{"formula": "RbCaVS4", "sg": "P21/m", "xc": "r2SCAN+rVV10", "energy above hull [meV/atom]": 4, "cohesive energy [eV/atom]": 4.45, "density [g/cm³]": 2.78}
{"formula": "Rb2PdI2Cl2", "sg": "Pmm2", "xc": "r2SCAN+rVV10", "energy above hull [meV/atom]": 53, "cohesive energy [eV/atom]": 3.03, "density [g/cm³]": 3.84, "formation energy with spin-orbit coupling [eV/atom]": -1.360}
{"formula": "SrNpO2(SeO3)2", "sg": "P-1", "xc": "r2SCAN", "energy above hull [meV/atom]": 0.0, "cohesive energy [eV/atom]": 4.91, "density [g/cm³]": 5.16, "formation energy with spin-orbit coupling [eV/atom]": -2.086}
{"formula": "C14H19N7", "sg": "P-1", "xc": "r2SCAN+rVV10", "energy above hull [meV/atom]": 235, "cohesive energy [eV/atom]": 4.65, "density [g/cm³]": 1.32}
{"formula": "KSr2MnBr8", "sg": "P2/m", "xc": "r2SCAN+U+rVV10", "energy above hull [meV/atom]": 120, "density [g/cm³]": 3.65}
{"formula": "AuSiF6", "sg": "P-1", "xc": "r2SCAN", "energy above hull [meV/atom]": 54, "cohesive energy [eV/atom]": 4.12, "density [g/cm³]": 5.58, "formation energy with spin-orbit coupling [eV/atom]": -2.448}
{"formula": "Cs5AgBr4", "sg": "I4/mmm", "xc": "r2SCAN+rVV10", "energy above hull [meV/atom]": 84, "cohesive energy [eV/atom]": 2.86, "density [g/cm³]": 3.79}
{"formula": "TlYbS2", "sg": "R-3m", "xc": "r2SCAN", "energy above hull [meV/atom]": 8, "cohesive energy [eV/atom]": 4.01, "density [g/cm³]": 7.24, "formation energy with spin-orbit coupling [eV/atom]": -1.494}
{"formula": "PtSe2Cl2", "sg": "C2/m", "xc": "r2SCAN+rVV10", "energy above hull [meV/atom]": 0.0, "cohesive energy [eV/atom]": 3.40, "density [g/cm³]": 6.20, "formation energy with spin-orbit coupling [eV/atom]": -0.572}
{"formula": "C14H14AgClN4O6", "sg": "C2/c", "xc": "r2SCAN+rVV10", "energy above hull [meV/atom]": 424, "cohesive energy [eV/atom]": 4.70, "density [g/cm³]": 2.10}
{"formula": "Ba2FeN2", "sg": "C2/m", "xc": "r2SCAN", "energy above hull [meV/atom]": 43, "cohesive energy [eV/atom]": 4.31, "density [g/cm³]": 5.63}
{"formula": "Rb3Dy3HfSe8", "sg": "R-3m", "xc": "r2SCAN+rVV10", "remark": "4f levels left out", "energy above hull [meV/atom]": 6, "density [g/cm³]": 5.56, "formation energy with spin-orbit coupling [eV/atom]": -1.929}